DFT results

formula	space group	system	theory	remark	result
tetragonal RhSi₂TcYb	I4̄m2	-	DFT (r2SCAN)	-	ħω_p 2.08 eV; Fermi velocity v_F (rms) 1.57 ×10⁵ m/s; ρλ 24.1 ×10⁻¹⁶ Ω m²; lowest plasma frequency ω_p 1.47 eV; largest intraband plasma frequency 2.33 eV; product of bulk resistivity and mean free path (ρ_0λ) along the optimal axis 19.8 ×10⁻¹⁶ Ω m²
amorphous B₁₀Fe₈₄Ni₆	-	-	DFT (r2SCAN)	a learned potential made the glass	c_v (harmonic, 100 K) 0.236 J/g·K; c_v (harmonic, 150 K) 0.330 J/g·K; c_v (harmonic, 200 K) 0.382 J/g·K; c_v (harmonic, 250 K) 0.412 J/g·K; c_v (harmonic, 300 K) 0.431 J/g·K; c_v (harmonic, 400 K) 0.453 J/g·K
ZrMn6GaSn5	P-6m2	neutral Sn interstitial, 39-atom cell	DFT (PBEsol)	doubtful	total spin moment m_s of the cell 36.45 Bohr magnetons
monoclinic C₂H₆N₆O₂	Cc	-	r2SCAN+rVV10	-	G 9.2 GPa; Young's modulus E 24.5 GPa; Poisson's ratio 0.33; density 1.75 g/cc; bulk modulus of elasticity 19.9 GPa; universal elastic anisotropy index 5.8
orthorhombic F₄Pd	Fdd2	-	DFT (r2SCAN)	signs depend on the cell's orientation	nonlinear optical coefficient d31 -24.5 pm/V; nonlinear optical coefficient d32 -18.3 pm/V; nonlinear optical coefficient d33 0.88 pm/V
tetragonal Al₂Cu₂HfPd₂Zr	P4̄m2	-	TM	-	D(E) averaged from about 0.2 eV below to about 0.2 eV above E_F 0.409 states/eV per atom
zincblende Si₀.₅Ge₀.₅	-	V_{Si}–B_{Si} center, ordered alloy	DFT (r2SCAN)	B_Si–v_Si can rearrange into a lower defect	ε(0/−1) − E_v 0.23 eV; ε(−1/−2) − E_v 0.60 eV
orthorhombic AsCa₂PZn	Cmc2₁	-	r2SCAN shifted to the HSE06 gap	-	refractive index along the a axis at 589 nm 3.41; index of refraction along b at a wavelength of 589 nm 3.52; refractive index along the c axis at 589 nm 3.51
tetragonal GeIn₂N₄Zn	I4̄2m	-	DFT (r2SCAN)	without LO-TO splitting	highest-frequency Γ mode without LO–TO splitting 698 cm^-1
rhombohedral praseodymium aluminate (112̄0)/orthorhombic gadolinium aluminate (001) stack	-	-	r2SCAN+rVV10	-	ideal work of separation (W_sep) 4.16 J m-2; shortest film–substrate distance 1.87 Å; interface dipole barrier 0.122 eV
cubic CuRuY₂	Fm3̄m	-	DFT (r2SCAN)	-	volume-normalized absorption cross section of a small nanosphere in water (400–700 nm) 21 μm²/μm³; volume-normalized absorption cross section of a small nanosphere in water (700–1350 nm) 5.8 μm²/μm³
monoclinic Al₃LaPt₂	C2/m	-	DFT (r2SCAN)	-	per-atom electron population of the occupied Al(3p) states 2.1; normalized first moment of the occupied Al 3p projected density of states about E_F -3.56 eV
monoclinic CuInMg₂Se₄	Cm	-	r2SCAN+rVV10	-	V_zz at the Cu nucleus 3.60 ×10²¹ V/m²; copper electric field gradient (EFG) asymmetry parameter 0.45; unsigned quadrupole coupling constant (QCC) of Cu 19.1 MHz; maximum copper nuclear quadrupole resonance (NQR) frequency 9.89 MHz; V_zz at the In nucleus -6.24 ×10²¹ V/m²; indium electric field gradient (EFG) asymmetry parameter 0.00
Ti2Pd2Au	Cmcm	-	DFT (r2SCAN)	-	ε_2 at 0.5 eV excluding the intraband (Drude) term 71; ε_2 at 0.75 eV excluding the intraband (Drude) term 33; ε_2 at 1 eV excluding the intraband (Drude) term 23; ε_2 at 1.25 eV excluding the intraband (Drude) term 23; ε_2 at 1.5 eV excluding the intraband (Drude) term 19; ε_2 at 2 eV excluding the intraband (Drude) term 20
tetragonal AgAu₂Bi₂In	P4̄m2	-	DFT (PBEsol)	-	D(E) averaged from about 0.4 eV below to about 0.4 eV above E_F 0.383 states/eV per atom
orthorhombic Ge₃NiY	Cmmm	-	DFT (r2SCAN)	-	avg. on-site spring constant k of Y 106 N/m; avg. on-site spring constant k of Ni 170 N/m; avg. on-site spring constant k of Ge 142 N/m